Computed values

Crystal & Space group & Theory & Result \\
\hline
monoclinic HgMg2O3 & P2/m & WC & unit cell volume (12 atoms) 136.4 Å³ \\
rhombohedral thallium metavanadate & R3m & DFT-PBE & unit cell volume (hexagonal axes, Z = 3) 212.8 Å³ \\
monoclinic CN2NbTa2 & Pm & DFT-HSE06 & unit cell volume 69.19 Å³; number of formula units Z 1 \\
trigonal Al2MgSi2Sr & P-3m1 & DFT-r2SCAN & unit cell volume 123.7 Å³; number of formula units Z 1 \\
wolframite-type scandium tantalate & P2/c & SevenNet-0 (machine-learned potential) & unit cell volume (Z = 2) 144.0 Å³ \\
monoclinic ordered AlP0.4As0.6 & Cm & DFT-PBEsol & unit cell volume 438.0 Å³; number of atoms in the cell 20 \\
monoclinic Au7Ga4Ni12 & C2/m & DFT-r2SCAN & unit cell volume (Z = 2) 641.7 Å³ \\
monoclinic Co3Ge3Zr & C2/m & DFT-r2SCAN & unit cell volume (Z = 8) 760.5 Å³ \\